Computed values

| Compound | Symmetry | System | Theory | Remark | Result | experiment |
|---|---|---|---|---|---|---|
| triclinic BaCdP₂O₇ | No. 2 | - | DFT-r2SCAN | - | electron Frohlich coupling 3.44; electron polaron binding 155 meV; electron polaron mass 1.2 m_e; hole Frohlich coupling 11.7; mean longitudinal polar phonon 43 meV | - |
| orthorhombic InAl₂NP₂ | No. 44 | P = 4 GPa | DFT-r2SCAN | - | volume 17.6 Å³/atom | - |
| K2NiF4-type Ca₂GeO₄ | - | Geᵢ defect | DD-RSH-CAM | - | transition level above valence band (+4/+2) 3.68 eV; transition level below conduction band (+4/+2) 2.96 eV; transition level above valence band (+2/0) 4.22 eV; transition level below conduction band (+2/0) 2.43 eV; transition level above valence band (0/-1) 4.63 eV; transition level below conduction band (0/-1) 2.01 eV | - |
| monoclinic SrGaSn₂ | No. 15 | - | DFT-r2SCAN | - | volume 28.0 Å³/atom | - |
| monoclinic Sc₂Cu₄Zn₃ | No. 12 | - | DFT-r2SCAN | - | resistivity times mean free path along worst axis 16.2 ×10⁻¹⁶ Ω m² | - |
| alpha-Y2Si2O7 | P-1 | at 600 K | DFT-r2SCAN | - | frequency below which heat is carried (50%) 80 cm-1; frequency below which heat is carried (90%) 320 cm-1 | - |
| orthorhombic ErCoSn | No. 62 | - | DFT-r2SCAN | - | states at the Fermi level 0.53 per eV per atom | - |
| monoclinic ordered Ba₀.₅Sr₀.₅ScS₃ | No. 8 | - | MACE-MPA-0+D3(BJ) (machine-learned potential) | - | volume 24.5 Å³/atom | - |
| Mg6Sn2Ge | Immm | at 600 K | DFT-r2SCAN | - | lattice thermal conductivity (a) 2.8 W/(m K); lattice thermal conductivity (b) 2.7 W/(m K); lattice thermal conductivity (c) 2.5 W/(m K) | - |
| tetragonal ThIrIn₅ | No. 123 | - | DFT-r2SCAN | - | states at Fermi level with spin-orbit coupling 0.50 per eV per atom | - |
| trigonal Pt₇Al₃O₆(0001) surface | No. 156 | - | DFT-r2SCAN | - | surface energy 1.19 J/m2 | - |
| monoclinic CeI₂Br₆ | No. 15 | - | r²SCAN+rVV10 | - | field gradient Vzz (I) 176 ×10²¹ V/m²; field gradient's asymmetry (I) 0.00; quadrupole coupling size (I) 2930 MHz; highest NQR line (I) 879 MHz | - |
| tetragonal PtCrTaO₆ | No. 102 | - | r²SCAN+U | - | electrons per atom (filled shells, O 2p) 4.9; band centre from the valence band top (filled shells, O 2p) -3.98 eV | - |
| cubic K₄Pu₃ZrO₁₂ | No. 229 | - | r²SCAN shifted to the HSE06 gap | - | refractive index at long wavelengths 2.18; electronic permittivity 4.76; refractive index at 589 nm 2.31; onset of direct absorption at 1 per μm 2.76 eV; computed onset above band gap 0.35 eV; onset of direct absorption at 10 per μm 3.40 eV | - |
| rock-salt ScSb | No. 225 | - | r²SCAN+rVV10 | - | states at Fermi level with spin-orbit coupling 0.15 per eV per atom | - |
| Fm-3m TmN(100) on I-42d AgInTe2(001) | - | - | r²SCAN+rVV10 | - | work of separation 0.766 J/m²; shortest distance across 2.17 Å; interface dipole -2.52 eV | - |
| rhombohedral Ga₂AlAs₃ | No. 146 | Va(As)⁰ defect (site 2 of 4), 48-atom cell, μ_i = μ_i(pure element) | DFT-r2SCAN | - | formation energy 4.12 eV | - |
| hexagonal YPt₂Al₃ | No. 191 | - | MACE-MPA-0 (machine-learned potential) | - | lowest optical phonon at the zone centre (negative if imaginary) 86.41 cm⁻¹ | - |
| monoclinic MoAs₂ | No. 12 | - | DFT-r2SCAN | metallic, and in good metals electrons carry most of the heat | electronic thermal conductivity by Wiedemann Franz at 300 K 12 W/(m K); bulk over shear modulus 1.57; longitudinal sound speed 5.87 km/s; transverse sound speed 3.45 km/s; mean sound speed 3.82 km/s; Debye temperature 443 K; minimum lattice thermal conductivity 1.1 W/(m K) | - |
| orthorhombic Ba₃Au₂Zn | No. 62 | - | DFT-r2SCAN | - | nearest neighbours (Au–Zn) 2.65 Å; nearest neighbours (Ba–Au) 3.31 Å; nearest neighbours (Ba–Zn) 3.35 Å | - |
| rock-salt MgSe | No. 225 | - | M06-HF | - | computed band gap 7.40 eV | MgSe (zinc blende, F-43m): band gap = 4.05 eV (300 K) |
| tetragonal Nb₂Ir₂InSb | No. 122 | - | DFT-r2SCAN | - | mean electron effective mass 0.34 m_e | - |
| CuPt-ordered Ga₀.₅Al₀.₅As | - | Hᵢ defect | DD-RSH-CAM | - | transition level above valence band (+1/-1) 0.97 eV; transition level below conduction band (+1/-1) 0.96 eV | - |
| rhombohedral CaMn₂Co₅ | No. 166 | - | DFT-r2SCAN | - | net magnetic moment 0.00 μB/atom | - |